First-principles data

* manganese germanium diphosphide chalcopyrite: vdW-DF2 Mn spin magnetic moment m<sub>s</sub> 3.56 μB
* BrCl<sub>3</sub>I<sub>4</sub>K<sub>8</sub> (space group R-3m, #166): r2SCAN+rVV10 bromine electric field gradient (V<sub>zz</sub>) -2.79 ×10²¹ V/m², (V<sub>xx</sub> − V<sub>yy</sub>)/V<sub>zz</sub> at the Br site 0.00, magnitude of C<sub>Q</sub>(Br) 20.8 MHz, Br NQR frequency ν<sub>NQR</sub> (highest line) 10.4 MHz, chlorine electric field gradient (V<sub>zz</sub>) -1.08 ×10²¹ V/m², (V<sub>xx</sub> − V<sub>yy</sub>)/V<sub>zz</sub> at the Cl site 0.36
* Fe(C3H6O)2(SCN)2 (space group P-1): r2SCAN+rVV10 oxygen electric field gradient (V<sub>zz</sub>) -16.6 ×10²¹ V/m², (V<sub>xx</sub> − V<sub>yy</sub>)/V<sub>zz</sub> at the O site 0.06, magnitude of C<sub>Q</sub>(O) 10.3 MHz, O NQR frequency ν<sub>NQR</sub> (highest line) 3.08 MHz, sulfur electric field gradient (V<sub>zz</sub>) 21.0 ×10²¹ V/m², (V<sub>xx</sub> − V<sub>yy</sub>)/V<sub>zz</sub> at the S site 0.12
* ordered Mg<sub>0.8</sub>Cd<sub>0.2</sub>O (space group C2/m, #12): PBEsol softest optical mode frequency at q = 0 (negative if unstable) 131.7 cm⁻¹, average ε<sub>∞</sub> 3.723, lattice thermal conductivity at 300 K, averaged over x, y and z 7.996 W/mK, mean phonon thermal conductivity κ<sub>ph</sub> at 300 K, excluding phonon-isotope scattering 8.186 W/mK, long-wavelength index of refraction (isotropic average) 1.929